Simulation summary

Task: estimate the r2SCAN meta-GGA result for In2 Se4 Sr1 (space group No. 97).
Answer: magnetic moment 0.00 μB/formula unit